Computed values

Pd2YSi2, thin film exposing the (100) face, approximately 8 Å thick
functional: HSE06
work function Φ: 4.3 eV

rhombohedral EuBN2 (R-3c, rhombohedral), (11-20) face, top layer N, then 2 Eu
functional: r2SCAN
local moment on the europium atoms nearest the surface: 6.30 Bohr magnetons

rhombohedral Ba7MnB6O18 (R-3, rhombohedral)
functional: r²SCAN+U
Nv at 300 K: 9.1e+20 per cm³
VB1–VB2 splitting in the spin channel of the VBM: 0.00 eV
energy separation between the spin-up and spin-down valence-band maxima: 0.02 eV

Cu2WS4 (P-42m), holes
functional: HSE06 + spin-orbit coupling
Seebeck coefficient α for a doping density of 1e+18/cm³ at 300 K: 585 μV K⁻¹
Seebeck coefficient α for a doping density of 1e+19/cm³ at 300 K: 389 μV K⁻¹
Seebeck coefficient α for a doping density of 1e+20/cm³ at 300 K: 208 μV K⁻¹
Seebeck coefficient α for a doping density of 1e+21/cm³ at 300 K: 88 μV K⁻¹

orthorhombic Ga6Co4K (Cmmm, orthorhombic)
functional: r2SCAN
formation enthalpy: -0.1 eV/atom

monoclinic MoCeO4Cl (Pc, monoclinic)
functional: r2SCAN
unit-cell parameter a: 9.573 Å
b: 5.834 Å
length of lattice vector c: 7.898 Å
β: 90.04 °

CrMnAl24 (C2/m)
functional: r2SCAN
Vzz(Cr): -0.29 ×10²¹ V/m²
η of the EFG at Cr: 0.01
magnitude of CQ(Cr): 1.04 MHz
highest ν_NQR(Cr): 0.518 MHz

monoclinic SrUO8Te2 (C2/m, monoclinic)
functional: r²SCAN+rVV10 shifted to the HSE06 gap
refractive index n at 52° from [100] (λ = 589 nm): 1.90
n (E ∥ b, λ = 589 nm): 1.99
index of refraction at 589 nm for light polarized 31° from the c-axis: 2.08

orthorhombic GaY6Si2 (Immm, orthorhombic)
functional: r2SCAN
shear modulus G: 40.2 GPa
Young's modulus: 99.4 GPa
lateral contraction ratio ν: 0.24
density: 4.72 g/cc
modulus of hydrostatic compression: 62.7 GPa

NaMnInCl6 (P42nm)
functional: r²SCAN+U+rVV10
E_above_hull: 25 meV/atom
density: 3.11 g/cc

tetragonal Zn2AgPt (P4/mmm, tetragonal)
functional: r2SCAN
Pt-5d N(EF) per eV per Pt atom: 0.14
Ag-4d N(EF) per eV per Ag atom: 0.034
Zn-3d N(EF) per eV per Zn atom: 0.006

tetragonal Pt2EuSi2 (I4/mmm, tetragonal)
functional: r2SCAN
Vzz(Eu): -3.87 ×10²¹ V/m²
η of the EFG at Eu: 0.00
magnitude of CQ(Eu): 84.6 MHz
highest ν_NQR(Eu): 25.4 MHz
Vzz(Si): 1.11 ×10²¹ V/m²
η of the EFG at Si: 0.00

monoclinic Mo2InO7F (P2/c, monoclinic)
functional: r2SCAN
average Bader volume per In atom: 10.9 Å3
average Bader volume per Mo atom: 9.3 Å3
average Bader volume per O atom: 14.4 Å3
average Bader volume per F atom: 16.0 Å3

Ni5Ge, (100) film, about 11 Å thick, with Pd for the outermost Ni
functional: PBEsol
average nearest-neighbor distance: 2.445 Å
vertical height h between the lowest and highest atoms: 10.12 Å
shortest interatomic distance between a substituted site and the remainder of the film: 2.548 Å

orthorhombic Au6RhMg5 (Immm, orthorhombic)
functional: r2SCAN
ρλ figure of merit along the worst transport axis: 17.2 ×10⁻¹⁶ Ω m²

amorphous NbLaTiOx (Nb:La:Ti = 39:37:24)
functional: r²SCAN+rVV10
remark: a learned potential made the glass
minimum thermal conductivity at 300 K (Cahill-Pohl model): 0.86 W/mK
Cahill-Pohl minimum thermal conductivity at high temperature: 0.95 W/mK
longitudinal wave velocity: 4.95 km s⁻¹
shear wave velocity: 2.48 km s⁻¹

tetragonal Sn2Ta5Ti (P-4m2, tetragonal)
functional: r2SCAN
average Bader volume per Ti atom: 11.4 Å3
average Bader volume per Ta atom: 18.4 Å3
average Bader volume per Sn atom: 22.2 Å3

tetragonal AuPd3Am2Si4 (P-4m2, tetragonal)
functional: r2SCAN
Au 5d PDOS per atom integrated over occupied states: 9.5
occupied Au 5d band centre relative to EF: -5.60 eV
Si 3p PDOS per atom integrated over occupied states: 2.8
occupied Si 3p band centre relative to EF: -3.48 eV

Tb6RhBr10 (P-1)
functional: r²SCAN+rVV10
mean atomic volume: 31 A^3/atom

orthorhombic BiY4S2 (Cmcm, orthorhombic)
functional: r²SCAN+rVV10
unscreened Drude plasma frequency ħω_p: 2.19 eV
minimum unscreened plasma energy over polarizations: 1.84 eV
energy of the lowest plasmon mode: 14.09 eV
negative of the ratio of the real to the imaginary part of the permittivity at 633 nm: 0.07
opaque-surface solar absorptance α_sol: 51 %
fraction of daylight transmitted by a 10-nm-thick film: 43 %

orthorhombic PtPd2Cs2Se4 (Fmmm, orthorhombic)
functional: r2SCAN
static relative permittivity: 9

HgZn3S4 (P3m1)
functional: PBEsol
direction-averaged hole mass mh (harmonic mean): 0.394 m0

BiOF(001) deposited on La2Si2O7(011)
functional: r²SCAN+rVV10
W_sep: 0.630 J/m^2
minimum interfacial distance: 2.47 Å
dipole potential step across the interface: 1.16 eV

monoclinic AgAsO4 (C2/c, monoclinic)
functional: r2SCAN
elastic stiffness C11: 74.0 GPa
elastic stiffness C12: 18.0 GPa
elastic stiffness C13: 27.9 GPa
elastic stiffness C22: 26.9 GPa
elastic stiffness C23: 20.1 GPa
elastic stiffness C33: 58.0 GPa